Computed values

Crystal; Space group; Functional; Result
Al1 Ru1 Sc4; C2/c, monoclinic; r²SCAN; "occupation n_3d per Sc atom 1.8; occupied Sc 3d band center relative to the Fermi level -1.54 eV; occupation n_4d per Ru atom 7.5; occupied Ru 4d band center relative to the Fermi level -2.53 eV; occupation n_3p per Al atom 2.8; occupied Al 3p band center relative to the Fermi level -1.81 eV"
C8H24MnN2Se10Sn4; I-4, tetragonal; r2SCAN+rVV10; "occupation n_5s per Sn atom 1.2; centre of gravity of the occupied Sn 5s states with respect to the top of the valence band -8.43 eV; occupation n_5p per Sn atom 1.6; centre of gravity of the occupied Sn 5p states with respect to the top of the valence band -3.49 eV; occupation n_2p per C atom 3.1; centre of gravity of the occupied C 2p states with respect to the top of the valence band -6.69 eV"
Cd1 H6 K1 Rh1; P312, trigonal; r²SCAN; "occupation n_1s per H atom 1.3; centre of gravity of the occupied H 1s states with respect to the top of the valence band -2.75 eV"
Co1 Fe1 P1; P-62m, hexagonal; r²SCAN; "occupation n_3d per Fe atom 7.0; occupied Fe 3d band center relative to the Fermi level -2.17 eV; occupation n_3d per Co atom 7.9; occupied Co 3d band center relative to the Fermi level -2.11 eV; occupation n_3p per P atom 3.7; occupied P 3p band center relative to the Fermi level -5.61 eV"
Ba4 Hf3 S10; I4/mmm, tetragonal; r2SCAN+rVV10; "occupation n_5p per Ba atom 6.0; centre of gravity of the occupied Ba 5p states with respect to the top of the valence band -12.57 eV; occupation n_5d per Hf atom 2.8; occupation n_3p per S atom 5.0; centre of gravity of the occupied S 3p states with respect to the top of the valence band -2.24 eV"
CaAc2TlN; P4/mmm; r2SCAN+rVV10; "occupation n_6p per Tl atom 2.4; occupied Tl 6p band center relative to the Fermi level -1.04 eV; occupation n_2p per N atom 4.1; occupied N 2p band center relative to the Fermi level -2.78 eV"
Ca3La2Pd4; P21/c; r²SCAN; "occupation n_5d per La atom 2.2; occupied La 5d band center relative to the Fermi level -2.09 eV; occupation n_4f per La atom 0.2; occupied La 4f band center relative to the Fermi level -2.18 eV; occupation n_4d per Pd atom 9.5; occupied Pd 4d band center relative to the Fermi level -3.17 eV"
Ag1 Pd8 Te2; C2/m, monoclinic; r²SCAN; "occupation n_4d per Pd atom 9.3; occupied Pd 4d band center relative to the Fermi level -2.55 eV; occupation n_4d per Ag atom 9.8; occupied Ag 4d band center relative to the Fermi level -4.12 eV; occupation n_5s per Te atom 1.7; occupied Te 5s band center relative to the Fermi level -12.43 eV"
Ga1 P1 Zr3; Cmcm, orthorhombic; r²SCAN; "occupation n_3p per P atom 3.6; occupied P 3p band center relative to the Fermi level -3.96 eV"
Ge1 Y2 Zn5; Cmcm, orthorhombic; r²SCAN; "occupation n_4d per Y atom 2.6; occupied Y 4d band center relative to the Fermi level -2.24 eV; occupation n_3d per Zn atom 9.9; occupied Zn 3d band center relative to the Fermi level -7.50 eV; occupation n_4s per Ge atom 1.5; occupied Ge 4s band center relative to the Fermi level -8.83 eV"
cubic Laves phase NaPt2; -; r²SCAN; "occupation n_5d per Pt atom 9.0; occupied Pt 5d band center relative to the Fermi level -2.83 eV"
RhGe; P21/c; r²SCAN; "occupation n_4d per Rh atom 8.4; occupied Rh 4d band center relative to the Fermi level -3.15 eV; occupation n_4s per Ge atom 1.4; occupied Ge 4s band center relative to the Fermi level -9.51 eV; occupation n_4p per Ge atom 2.6; occupied Ge 4p band center relative to the Fermi level -4.57 eV"
Ba4 Cu3 In1; Pmm2, orthorhombic; r²SCAN; "occupation n_5p per In atom 3.2; occupied In 5p band center relative to the Fermi level -1.22 eV"
Al4 Co1 La1 Si2; P4/mmm, tetragonal; r²SCAN; "occupation n_3p per Al atom 2.0; occupied Al 3p band center relative to the Fermi level -3.94 eV; occupation n_3p per Si atom 2.9; occupied Si 3p band center relative to the Fermi level -3.81 eV"
C4H4IN3; Cmce, orthorhombic; r2SCAN+rVV10; "occupation n_2p per C atom 2.3; centre of gravity of the occupied C 2p states with respect to the top of the valence band -5.59 eV; occupation n_1s per H atom 0.6; centre of gravity of the occupied H 1s states with respect to the top of the valence band -6.70 eV; occupation n_2p per N atom 3.6; centre of gravity of the occupied N 2p states with respect to the top of the valence band -4.35 eV"
Ca1 La1 Pt2 Zn2; P-3m1, trigonal; r²SCAN; "occupation n_3d per Zn atom 10; occupied Zn 3d band center relative to the Fermi level -7.46 eV"
Ac1 Cd1 Si1; Imma, orthorhombic; r²SCAN; "occupation n_3p per Si atom 3.0; occupied Si 3p band center relative to the Fermi level -3.38 eV"
VPd12Te3; P4/mmm; r²SCAN; "occupation n_5p per Te atom 3.9; occupied Te 5p band center relative to the Fermi level -5.04 eV"
YNi4Sn12; Im-3; r²SCAN; "occupation n_4d per Y atom 2.1; occupied Y 4d band center relative to the Fermi level -2.43 eV; occupation n_3d per Ni atom 8.9; occupied Ni 3d band center relative to the Fermi level -2.18 eV; occupation n_5s per Sn atom 1.5; occupied Sn 5s band center relative to the Fermi level -7.15 eV"
Bi2 Pd8 S1; Immm, orthorhombic; r²SCAN; "occupation n_3p per S atom 4.3; occupied S 3p band center relative to the Fermi level -6.12 eV"
Co1 Pt2 Rh9; P4/mmm, tetragonal; r²SCAN; "occupation n_3d per Co atom 7.5; occupied Co 3d band center relative to the Fermi level -3.05 eV; occupation n_4d per Rh atom 8.2; occupied Rh 4d band center relative to the Fermi level -2.98 eV; occupation n_5d per Pt atom 8.8; occupied Pt 5d band center relative to the Fermi level -4.05 eV"
Zr4TiTe8; C2/m; r2SCAN+rVV10; "occupation n_4d per Zr atom 3.0; occupied Zr 4d band center relative to the Fermi level -2.86 eV; occupation n_3d per Ti atom 2.9; occupied Ti 3d band center relative to the Fermi level -1.90 eV; occupation n_5s per Te atom 1.8; occupied Te 5s band center relative to the Fermi level -11.64 eV"
As2 Co7 O12; Imma, orthorhombic; r2SCAN+U; "occupation n_2p per O atom 5.1; centre of gravity of the occupied O 2p states with respect to the top of the valence band -4.06 eV"
O4 Pu1 Rb1; P2_1/c, monoclinic; r2SCAN+U; "occupation n_2p per O atom 4.4; centre of gravity of the occupied O 2p states with respect to the top of the valence band -2.13 eV"